## Sr2MnTeO6 (space group C2/m)
GGA-PBEsol results
cell volume (20 atoms): 256.9 Å³

## Ni5Pd2Co2 (space group C2/m, No. 12)
r²SCAN results
cell volume (Z = 2): 209.6 Å³

## zirconium silicate (space group I-4m2, No. 119)
rigid-ion Morse (force field) results
volume of the unit cell: 292.5 Å³
number of formula units Z: 2
volume per atom: 24.38 Å³

## Mo2Si (space group I4/mcm)
SevenNet-l3i5 (machine-learned potential) results
unit cell volume (12 atoms): 175.6 Å³

## TlPbCuAs2S5 (space group P-1)
r²SCAN results
volume of the unit cell (20 atoms): 483.2 Å³

## ZrS2IBr (space group P-1, No. 2)
HSE06+D3 results
unit cell volume (Z = 2): 294.0 Å³
volume per atom: 29.40 Å³

## CsLaS2O8 (space group P-3m1)
r2SCAN+D3(BJ)-ATM results
unit cell volume (12 atoms): 235.1 Å³
volume per atom: 19.60 Å³

## Bi4Sb2Se4S2Te3 (space group P-1, No. 2)
r2SCAN+D3(BJ) results
unit-cell volume: 444.7 Å³
number of atoms in the cell: 15
volume per atom: 29.65 Å³

## HfZrSiO6 (space group C2/c)
GGA-PBE results
unit cell volume (Z = 4): 436.7 Å³

## Ti3HfN4 (space group P4/mmm, No. 123)
GGA-PBE results
cell volume V: 81.87 Å³
number of formula units Z: 1

## ordered Cs0.5K0.5LiCdO2 (space group Cm, No. 8)
HSE results
unit-cell volume: 331.1 Å³
number of atoms in the cell: 20
volume per atom: 16.55 Å³

## Pb4ZnS2Te3 (space group R3m, No. 160)
DFT-LDA results
unit cell volume (hexagonal axes): 1042 Å³
number of formula units Z: 3
volume per atom: 34.74 Å³

## ordered Mg0.2Hg0.4Zn0.4Te (space group I-4m2, No. 119)
GGA-PBEsol results
unit cell volume (20 atoms): 630.8 Å³

## Si2CSn (space group Pmn21, No. 31)
GGA-PBE results
unit-cell volume: 145.5 Å³
number of formula units Z: 2
volume per atom: 18.18 Å³

## Al3Cu3Ag2 (space group R32, No. 155)
DFT-LDA results
unit cell volume (hexagonal axes, 24 atoms): 331.3 Å³

## TiNa2Br6 (space group P-31m, No. 162)
r²SCAN results
volume of the conventional unit cell: 257.9 Å³
number of atoms in the cell: 9
volume per atom: 28.66 Å³

## InAg5Nb2Mg2 (space group P4mm, No. 99)
GGA-PBEsol results
conventional cell volume: 178.6 Å³
number of atoms in the cell: 10
volume per atom: 17.86 Å³

## TiZnCu2S4 (space group I-42m, No. 121)
HSE results
unit cell volume: 307.4 Å³
number of formula units Z: 2
volume per atom: 19.21 Å³

## FeHfZrS5 (space group P21/m)
r2SCAN+rVV10 results
unit cell volume (Z = 6): 1069 Å³
volume per atom: 22.27 Å³

## magnesium indium selenide (space group I-4, No. 82)
r²SCAN results
unit-cell volume: 404.0 Å³
number of atoms in the cell: 14
volume per atom: 28.86 Å³

## Cu3SrBaO5 (space group Amm2, No. 38)
MACE-MPA-0 (machine-learned potential) results
unit cell volume (Z = 2): 292.2 Å³
volume per atom: 14.61 Å³

## GaGe5 (space group P-3m1, No. 164)
vdW-DF3-opt2 results
cell volume: 115.3 Å³
number of atoms in the cell: 6

## BaAg2SiS4 (space group I-42m, No. 121)
r²SCAN results
unit cell volume: 369.3 Å³
number of atoms in the cell: 16

## InGa3PAs3 (space group Pmm2)
vdW-DF3-opt1 results
cell volume (8 atoms): 188.3 Å³